First-principles data

hybrid DFT (HSE06) run on PtAuAgZn [P4mm] (remark: without LO-TO splitting) finished: top zone-centre optical mode = 198 cm^-1
PET-OMat-S (machine-learned potential) run on Sr2Co2OSe2F2 [I4/mmm], at 12 GPa (remark: without LO-TO splitting) finished: top zone-centre optical mode = 494 cm^-1
DFT (r2SCAN) run on Sr2CaGaN3 [P4/mmm], +5.4% shear strain between [110] and [001] (remark: without LO-TO splitting) finished: top zone-centre optical mode = 827 cm^-1
r2SCAN+U run on monoclinic Zn3MnF8 [Cm, no. 8] (remark: without LO-TO splitting) finished: top zone-centre optical mode = 568 cm^-1
DFT (r2SCAN) run on cubic Zr2RuPd [Fm-3m, no. 225] (remark: without LO-TO splitting) finished: top zone-centre optical mode = 193 cm^-1
PET-MAD-S 1.6+D3(BJ) (machine-learned potential) run on tetragonal K2CuAuC4 [P4/mmm, no. 123] (remark: without LO-TO splitting) finished: top zone-centre optical mode = 1969 cm^-1
DFT-PBEsol run on SnGe7C2 [I-4m2], +1% biaxial strain in the (100) plane (remark: without LO-TO splitting) finished: top zone-centre optical mode = 489 cm^-1
DFT (r2SCAN) run on orthorhombic Al2In2PAsSb2 [Fmm2, no. 42], under uniaxial strain of -1% in the [100] direction (remark: without LO-TO splitting) finished: top zone-centre optical mode = 368 cm^-1